At the r2SCAN level, La2Rh4Zn3 (Cmce) shows a states at the Fermi level of 0.39 per eV per atom.

At the r2SCAN level, ZnGe(SO4)3 (#161) shows a largest shear thickness coupling k2 of 1.9 %, a largest clamped film e31f of 0.26 C/m² and a largest harvesting figure of 1.1 GPa.

According to r2SCAN, NiRhS4 (#14) has a states at the Fermi level per eV per atom of its element (Ni 3d) of 0.92, a states at the Fermi level per eV per atom of its element (Rh 4d) of 0.82 and a states at the Fermi level per eV per atom of its element (S 3p) of 0.19.

At the r2SCAN level, RbZn2BO3Br2 (#155) (remark: doubtful: two programs disagree under PBEsol) shows a birefringence (extraordinary less ordinary index) of 0.036.

At the optB86b-vdW level, Ca2Pt3Au3Al4 (#65) (remark: doubtful: the cell and its end members may not have kept one structure) shows an energy of mixing from CaPt3Al2 and CaAu3Al2 in the P6/mmm structure of 23.12 meV/atom.

At the HSE06 level, K4Na2Pd(HIO6)2·8H2O (#2) shows a theoretical least direct gap of 3.90 eV, a theoretical band gap with spin-orbit coupling of 3.78 eV and a theoretical least direct gap with spin-orbit coupling of 3.80 eV.

At the r2SCAN level, recoil-free γ-ray resonance absorption by antimony-121 in K3Sb(NO3)3F3 (#36) shows an isomer shift against InSb (Sb) of -5.52 mm/s, a quadrupole coupling (Sb) of 16.14 mm/s, a field gradient Vzz (Sb) of -36.8 ×10²¹ V/m² and a field gradient's asymmetry (Sb) of 0.03.

At the HSE06+D3 level, Mo7(AsF6)F42 (#71) shows a theoretical least direct gap of 1.17 eV, a density of 2.77 g/cm³ and an energy above competing phases of 46 meV/atom.

At the r2SCAN level, SrCu5Ga7 (#44) shows a width of hyperbolic range of 0.00 eV and a mean interband ε2 from 800 to 2500 nm of 55.

At the HSE06 level, Zr5Li (P4/mmm) shows a volume of 22 Å³ per atom.

At the r2SCAN level, Ti4TaIr (#12) shows an elastic constant (C44) of 73.7 GPa, an elastic constant (C55) of 61.3 GPa, an elastic constant (C66) of 68.6 GPa, an elastic constant (C15) of 9.2 GPa, an elastic constant (C25) of 3.1 GPa and an elastic constant (C35) of -7.1 GPa.

According to HSE06, zinc-site aluminum next to the oxygen vacancy in InGaZnO4 (#10) (chemically ordered alloy) (remark: shallow levels aren't counted) has a highest stable charge of 3 e and a lowest stable charge of 1 e.

According to r²SCAN+U, braunite (Mn7SiO12) has a field gradient Vzz (Si) of -0.22 ×10²¹ V/m² and a field gradient's asymmetry (Si) of 0.00.

According to r²SCAN+rVV10, Tl3Nd2DyTe6 (#12) has a mean Bader charge (Tl) of 0.50 e, a mean Bader charge (Nd) of 1.75 e, a mean Bader charge (Dy) of 1.77 e and a mean Bader charge (Te) of -1.12 e.

According to r²SCAN+U, Ac2FeRhO6 (P21/c) has a sizes of spin moments (with spin-orbit coupling, Fe) of 3.91 μB.

According to r²SCAN+U+rVV10, CsCuCl3 (C2/c) has a quadrupole coupling size (Cu) of 87.0 MHz and a highest NQR line (Cu) of 44.2 MHz.

At the r²SCAN with HSE06 band edges level, F on O's site in TiAs2O7 (C2/c) (site 8f at 0.11 0.18 0.13, in the growth that favours it most) shows a formation energy with Fermi level in mid gap of 0.24 eV.

According to r2SCAN, In(SeO3)F (#11) has an electronic permittivity of 3.09, an ionic permittivity of 4.76, a refractive index of 1.76, a birefringence of 0.242, a reflectance below the gap of 0.075 and an electronic polarisability of 8.84 Å³ per formula unit.

At the r²SCAN+SOC level, hole carriers in CaCu4As2 (#166) (remark: The undoped crystal's own electrons and holes change the coefficient by 10 μV/K or more up to 10²¹ per cm³ at 300 K, up to 10²¹ at 600 K and up to 10²¹ at 900 K, and the second set's often at heavier doping and lower temperature too. Those values, of which some even have their sign reversed, hang on the overlap, and on giving electrons and holes the same relaxation time. r2SCAN can close a real gap. HSE06 gives these bands no gap) shows a Seebeck coefficient at 900 K (doping 1e+18 per cm³) of -22 μV/K, a Seebeck coefficient at 900 K (doping 1e+19 per cm³) of -22 μV/K, a Seebeck coefficient at 900 K (doping 1e+20 per cm³) of -22 μV/K and a Seebeck coefficient at 900 K (doping 1e+21 per cm³) of -20 μV/K.

According to r²SCAN+SOC, elpasolite Cs2LiLuCl6 has a valence spin splitting of 0.00 meV, a valence spin splitting coefficient α of 0.00 eV Å, a conduction split off energy of 0.18 eV, a conduction spin splitting of 0.00 meV and a conduction spin splitting coefficient α of 0.00 eV Å.

According to r²SCAN+rVV10, C12H24N6O6S4 (P-1) has an electrons per atom (filled shells, N 2p) of 4.2, a band centre from the valence band top (filled shells, N 2p) of -5.68 eV, an electrons per atom (filled shells, S 3p) of 2.6 and a band centre from the valence band top (filled shells, S 3p) of -4.44 eV.

At the PBEsol level, Ta7Ni (#139) shows a volume of 17 Å³ per atom.

According to r2SCAN, Sr6Pd3Pt (#11) has a states at the Fermi level per eV per atom of its element (Sr 4d) of 0.39, a states at the Fermi level per eV per atom of its element (Pd 4d) of 0.071 and a states at the Fermi level per eV per atom of its element (Pt 5d) of 0.090.

According to r²SCAN+rVV10, C10H8BrN (#14) has an electron density of states mass of 2.4 m_e, an effective density of conduction states at 300 K of 9.5e+19 per cm³, a distance to the next conduction band of 0.00 eV, a hole mass of 12 m_e, a hole density of states mass of 8.9 m_e and an effective density of valence states at 300 K of 6.6e+20 per cm³.

According to r²SCAN+rVV10, Ba6Sb2AsI3 (#12) has an electrons per atom (filled shells, Ba 5p) of 6.0, a band centre from the valence band top (filled shells, Ba 5p) of -13.17 eV, an electrons per atom (filled shells, Sb 5s) of 1.8, a band centre from the valence band top (filled shells, Sb 5s) of -7.22 eV, an electrons per atom (filled shells, Sb 5p) of 5.0 and a band centre from the valence band top (filled shells, Sb 5p) of -0.38 eV.

According to r²SCAN+rVV10, ZnIn2Se3S (#1) (for T = 600 K) has a median free path (heat carriers) of 40 nm, a median speed (heat carriers) of 1.9 km/s and a median lifetime (heat carriers) of 17 ps.

According to r2SCAN, BaSr2Zn2 (#127) has a shear modulus of 10.8 GPa, a Young's modulus of 27.6 GPa, a Poisson ratio of 0.27, a density of 4.03 g/cm³, a hydrostatic bulk modulus of 20.2 GPa and a universal anisotropy index of 0.39.

According to rMS-RPBEl, InAl3As2Sb2 (#156) has a volume of 28 Å³ per atom.

According to r²SCAN shifted to the HSE06 gap, Dy4O4(BO3)Cl (P21/c) (remark: 4f levels left out) has an onset of direct absorption at 1 per μm of 6.58 eV, a theoretical onset above band gap of 0.18 eV, an onset of direct absorption at 10 per μm of 7.15 eV, a direct absorption at 589 nm of 0.00 per μm and an efficiency of an ideal solar cell 0.5 μm thick by direct absorption of 0.0 %.

According to r2SCAN, ScMgGaSn (#47) has a quadrupole coupling size (Mg) of 3.04 MHz, a highest NQR line (Mg) of 0.909 MHz, a field gradient Vzz (Ga) of -8.32 ×10²¹ V/m², a field gradient's asymmetry (Ga) of 0.65, a quadrupole coupling size (Ga) of 34.4 MHz and a highest NQR line (Ga) of 18.4 MHz.

According to PBEsol, Cu2AlBSe4 (#82) (+3% strain applied along the [001] axis) (remark: without LO-TO splitting) has a highest zone-center phonon frequency of 541 cm⁻¹.

According to r2SCAN, LaPtIn4 (#63) has a states at the Fermi level per eV per atom of its element (La 5d) of 0.46, a states at the Fermi level per eV per atom of its element (La 4f) of 0.11, a states at the Fermi level per eV per atom of its element (Pt 5d) of 0.15, a states at the Fermi level per eV per atom of its element (In 5s) of 0.051 and a states at the Fermi level per eV per atom of its element (In 5p) of 0.22.